Computed values

Cu2AgVTe4 in P-42m; SCAN; unit-cell volume (Z = 1): 214.7 Å³; volume per atom: 26.83 Å³
Pb3Cd2S5 in C2/m; DFT (PBEsol); unit cell volume (20 atoms): 466.9 Å³; volume per atom: 23.34 Å³